formula & space group & functional & result \\
\hline
VMn3 & Pm-3m & MS-B86bl & unit cell volume (4 atoms) 44.75 Å³ \\
YAl3N4 & Cmmm & vdW-DF-cx & unit cell volume 161.5 Å³; number of formula units Z 2 \\
tetragonal CaFeC & P4/nmm & PET-OMat-S (machine-learned potential) & unit cell volume 98.22 Å³; number of atoms in the cell 6; volume per atom 16.37 Å³ \\
rhombohedral CdInAsS & R3m & DFT-r2SCAN & unit cell volume (hexagonal axes) 324.4 Å³; number of formula units Z 3; volume per atom 27.03 Å³ \\
Ga3AlO6 & Cm & DFT-PBE & unit cell volume (20 atoms) 211.9 Å³; volume per atom 10.59 Å³ \\
pyrite-type CdSe$_2$ & - & DFT-HSE06 & unit cell volume (Z = 4) 298.3 Å³ \\
rhombohedral La$_8$P$_3$NS$_3$ & R$\bar{3}$m & PET-OMat-S (machine-learned potential) & unit cell volume (hexagonal axes, 45 atoms) 1226 Å³; volume per atom 27.25 Å³ \\
trigonal copper(II) oxide & P3m1 & BEEF-vdW & unit cell volume (Z = 6) 142.9 Å³; volume per atom 11.90 Å³ \\
tetragonal AgCuAsO$_4$ & I$\bar{4}$ & DFT-PBEsol & unit cell volume (14 atoms) 185.1 Å³; volume per atom 13.22 Å³ \\
Y2IrPtIn4 & Amm2 & DFT-r2SCAN & unit cell volume (Z = 2) 350.9 Å³; volume per atom 21.93 Å³ \\
cubic ZrCoNi$_4$ & F$\bar{4}$3m & DFT-r2SCAN & unit cell volume (Z = 4) 297.1 Å³; volume per atom 12.38 Å³ \\
MoGeSi & Cmmm & r2SCAN+SOC & unit cell volume 170.4 Å³; number of atoms in the cell 12 \\